Computed values

| Compound | Symmetry | Theory | Result |
|---|---|---|---|
| Cu7 In1 O4 | C2/m | optB88-vdW | unit cell volume 351.6 Å³; number of atoms in the cell 24; volume per atom 14.65 Å³ |
| Sc4RhCu2Ga | R-3m | DFT (PBEsol) | unit cell volume (hexagonal axes, 24 atoms) 406.2 Å³ |
| In1 N3 Y2 | P-3m1 | PET-OMat-S+D3(BJ) (machine-learned potential) | unit cell volume 82.75 Å³; number of formula units Z 1; volume per atom 13.79 Å³ |
| wurtzite GaAs | - | TPSSh | unit cell volume 91.73 Å³; number of formula units Z 2; volume per atom 22.93 Å³ |
| Tl2Ga2S3Se | Pm | DFT (PBEsol) | unit cell volume 180.8 Å³; number of atoms in the cell 8 |
| Ta1 Zn7 | Fm-3m | PET-OMat-S (machine-learned potential) | unit cell volume (32 atoms) 494.5 Å³; volume per atom 15.45 Å³ |
| Ba2 Cu6 O13 Sr2 Y2 | Fmm2 | r2SCAN meta-GGA | unit cell volume (100 atoms) 1362 Å³ |
| La2 O4 | C2/m | r2SCAN meta-GGA | unit cell volume (12 atoms) 186.1 Å³; volume per atom 15.51 Å³ |
| Ca1 Sn2 Sr3 | P42/mcm | r2SCAN meta-GGA | unit cell volume 492.1 Å³; number of atoms in the cell 12 |
| WPd4 | I4/m | vdW-DF3-opt1 | unit cell volume 147.3 Å³; number of formula units Z 2 |
| Ag3NbS2TeSe | Cm | PET-OMat-S (machine-learned potential) | unit cell volume 474.1 Å³; number of atoms in the cell 16 |
| As1 Ca1 Pt1 | P-6m2 | DFT (PBEsol) | unit cell volume 62.28 Å³; number of formula units Z 1 |
| antifluorite Rb2S | Fm-3m | DFT (PBE) | unit cell volume (12 atoms) 490.8 Å³ |
| In1 Li1 O6 Pb2 | P-31m | MACE-MPA-0 (machine-learned potential) | unit cell volume (10 atoms) 135.2 Å³ |
| LiBi3O4Br2 | Amm2 | optB86b-vdW | unit cell volume (20 atoms) 380.4 Å³; volume per atom 19.02 Å³ |
| Ru6 Ti5 W1 | Immm | HSE06 hybrid DFT | unit cell volume 343.1 Å³; number of formula units Z 2; volume per atom 14.29 Å³ |